Calculations on PdSi in #119 with PBE yield a unit-cell volume (Z = 2) of 63.20 Å³.

With r2SCAN+rVV10, we obtain for FeSi4P4 in P1 a cell volume of 142.3 Å³ and a number of atoms in the cell of 9.

With PBEsol, we obtain for ScYN2 in C2/m a unit-cell volume of 307.3 Å³, a number of formula units Z of 6 and a volume per atom of 12.80 Å³.

Calculations on LaO6RuSr2 in #148 with PBE yield a unit-cell volume (hexagonal axes, Z = 3) of 452.8 Å³ and a volume per atom of 15.09 Å³.

Calculations on Ge2SSe in #8 with rVV10 (remark: doubtful: it relaxed to a cell whose proportions differ from the given one's by over 8%) yield a unit cell volume of 577.6 Å³ and a number of formula units Z of 6.

With PBEsol, we obtain for Se4TaTl3 in #217 a volume of the unit cell of 476.6 Å³ and a number of atoms in the cell of 16.

With r²SCAN, we obtain for CuMoN4Zr2 in #36 a unit-cell volume (64 atoms) of 712.3 Å³ and a volume per atom of 11.13 Å³.

Calculations on marcasite-type P2Ru in #58 with PBEsol yield a cell volume V of 86.10 Å³ and a number of formula units Z of 2.

Calculations on Pb3SeTe2 in Immm with r²SCAN yield a unit cell volume (12 atoms) of 396.7 Å³ and a volume per atom of 33.06 Å³.

With r2SCAN+D3(BJ)-ATM, we obtain for Ca2H3NO6 in P-62m a cell volume (12 atoms) of 114.4 Å³ and a volume per atom of 9.532 Å³.

With SevenNet-l3i5 (machine-learned potential), we obtain for Cd4Co in #87 a unit cell volume (Z = 2) of 198.2 Å³.

Calculations on Ba2Ge3Mn4Pb in #38 with SOGGA yield a volume of the conventional unit cell of 416.8 Å³, a number of formula units Z of 2 and a volume per atom of 20.84 Å³.

Calculations on CO6Si2 in #148 with r²SCAN yield a cell volume (hexagonal axes) of 2383 Å³ and a number of formula units Z of 18.

Calculations on InO3Sc in #161 with PBE yield a volume of the unit cell (hexagonal axes) of 378.9 Å³, a number of formula units Z of 6 and a volume per atom of 12.63 Å³.

Calculations on Al3As4P2Sb3 in #8 with rev-vdW-DF2 yield a cell volume (24 atoms) of 585.5 Å³.

Calculations on beta-quartz GeO2 with PBEsol yield a cell volume (Z = 3) of 147.8 Å³.